First-principles data

When Mn(NH3)2I2 (C2/m) is calculated with r2SCAN+U+rVV10, the average Bader volume of Mn is 12.7 Å^3, the average Bader volume of N is 16.3 Å^3, the average Bader volume of H is 4.1 Å^3 and the average Bader volume of I is 48.1 Å^3. When Sn₂Ti (Fddd, no. 70) is calculated with DFT (r2SCAN), the density of states N(E) averaged over approximately EF ± 0.2 eV is 0.401 states/eV per atom, the direction-averaged Drude plasma frequency is 4.111 eV and the product of resistivity and electron mean free path, averaged over directions is 18.16 10⁻¹⁶ Ω m². We ran DFT (r2SCAN) on KGa(SO4)2 (C2/m) and found that its specific isochoric heat capacity cv at T = 298 K is 0.648 J/(g K). We ran DFT-PBEsol on Cd₂Ga₃SiY₆ (I4mm, no. 107) and found that its calculated energy gap is 0.00 eV. When a-S-Ge (15 at.% Ge, balance S) is calculated with r2SCAN+rVV10 (remark: a learned potential made the glass), the optical relative permittivity ε_opt is 4.46 and the ε(0) is 5.30. When Cu₃MgSn₄Sr₂ (P4̄m2, no. 115) is calculated with DFT (r2SCAN), the electronic density of states at the Fermi level N(EF) is 0.37 per eV per atom. We ran DFT (r2SCAN) on Na2YWO4(PO4) (Ibca) and found that its effective mass of electrons is 3.70 mₑ. We ran DFT (r2SCAN) on AlAs₂NaO₇ (P2₁/c, no. 14) and found that its effective mass of electrons is 0.48 mₑ. When the Mg (101̄0)/Cu₂HgSiSe₄ (110) interface is calculated with r2SCAN+rVV10 with HSE06 band edges (remark: this method failed a lab check: a barrier's change between two metals on one substrate), the electron barrier height is -0.10 eV and the hole barrier height is 1.14 eV. When Fe₆TaZr₂ (P3̄m1, no. 164) is calculated with DFT (r2SCAN), the bulk modulus B is 154 GPa. When AuCl₄In (I4̄, no. 82) is calculated with r2SCAN+rVV10, the conduction-band density-of-states effective mass is 0.43 mₑ, the effective conduction band density of states (300 K) is 7e+18 cm⁻³, the E_CB2 − E_CB1 is 2.31 eV, the mh* is 5.8 mₑ, the mdh* is 10 mₑ and the NV (300 K) is 8.4e+20 cm⁻³. When Cu₄Ge₃La₂Si (P4̄m2, no. 115) is calculated with DFT (r2SCAN) (remark: metallic, and in good metals electrons carry most of the heat), the bulk-to-shear modulus ratio is 1.99, the P-wave velocity VP is 4.88 km/s, the sound velocity vT (shear mode) is 2.68 km/s, the average speed of sound is 2.98 km/s, the θ_Debye is 340 K and the minimal lattice thermal conductivity (k_min) is 0.83 W m⁻¹ K⁻¹. We ran SCAN0 on Y2ScInN4 (P4mm) (+1% biaxial strain in the (001) plane) and found that its calculated energy gap is 2.48 eV. When AlCuPd₂ (Pmma, no. 51) (4/4 SL) is calculated with DFT-PBEsol, the calculated energy gap is 0.00 eV. We ran DFT (r2SCAN) on Mo₄V₃W (P4/mmm, no. 123) and found that its bulk modulus B is 253 GPa. We ran DFT (r2SCAN) on Ca2LaSbO6 (P21/c) (remark: without LO-TO splitting) and found that its ω_max(Γ) is 693 cm-1.